Simulation summary

Crystal, Space group, Method, Result
orthorhombic Mn3FeGe3, No. 51, DFT-r2SCAN, volume of the conventional unit cell (28 atoms) 411.6 Å³
monoclinic BaSiN2O8, No. 12, DFT-r2SCAN, volume of the conventional unit cell 257.9 Å³; number of formula units Z 2
SrCdIn, C2/m, DFT-r2SCAN, volume of the conventional unit cell (12 atoms) 351.5 Å³
monoclinic GaNb3S6, No. 8, DFT-HSE06, volume of the conventional unit cell (Z = 2) 384.6 Å³; volume per atom 19.23 Å³
orthorhombic HfTiGe2Si2, No. 22, DFT-r2SCAN, volume of the conventional unit cell (24 atoms) 381.4 Å³; volume per atom 15.89 Å³
trigonal HgZnTe2, No. 156, PET-OMAD-S (machine-learned potential), volume of the conventional unit cell 250.1 Å³; number of formula units Z 2
cubic TiMnCoSn, No. 216, mBEEF, volume of the conventional unit cell (Z = 4) 217.4 Å³; volume per atom 13.59 Å³
monoclinic HfTi3O8, No. 12, DFT-PBEsol, volume of the conventional unit cell (24 atoms) 260.3 Å³
orthorhombic SrGa2S4 (strontium gallium sulfide), No. 70, DFT-PBE, volume of the conventional unit cell (224 atoms) 5439 Å³
orthorhombic AgTe, No. 62, vdW-DF-cx, volume of the conventional unit cell (Z = 16) 795.5 Å³
CaRuC, P4/nmm, AM05, volume of the conventional unit cell 111.3 Å³; number of atoms in the cell 6; volume per atom 18.55 Å³
hexagonal Sc3B4Br, No. 187, DFT-r2SCAN, volume of the conventional unit cell 99.68 Å³; number of atoms in the cell 8; volume per atom 12.46 Å³
chalcopyrite-type zinc tin antimonide, -, HSEsol, volume of the conventional unit cell 490.1 Å³; number of formula units Z 4
Li2MgCdN2, R3m, DFT-PBEsol, volume of the conventional unit cell (hexagonal axes) 202.8 Å³; number of atoms in the cell 18
trigonal InAuPdSb, No. 156, DFT-r2SCAN, volume of the conventional unit cell (4 atoms) 85.64 Å³
TaRe, Pm-3m, vdW-DF3-opt2, volume of the conventional unit cell (2 atoms) 32.29 Å³
monoclinic K3AlO3, No. 12, DFT-HSE06, volume of the conventional unit cell (28 atoms) 488.0 Å³
tetragonal Ti10Zn8GaGe, No. 139, DFT-r2SCAN, volume of the conventional unit cell (40 atoms) 608.6 Å³
cubic Ti4MoAl3, No. 229, DFT-PBE, volume of the conventional unit cell 257.9 Å³; number of formula units Z 2
orthorhombic Ba2As2O7 (barium pyroarsenate), No. 74, DFT-PBEsol, volume of the conventional unit cell 574.4 Å³; number of formula units Z 4
Y7Bi3Te6, P-31m, r2SCAN+rVV10, volume of the conventional unit cell (Z = 1) 534.2 Å³
Nb2Ni, I4/mcm, DFT-HSE06, volume of the conventional unit cell (Z = 4) 185.0 Å³
hexagonal Sr3As2P, No. 189, HISS+SOC, volume of the conventional unit cell (Z = 2) 358.1 Å³
Ag2RhCl6, R-3, rVV10, volume of the conventional unit cell (hexagonal axes) 611.1 Å³; number of atoms in the cell 27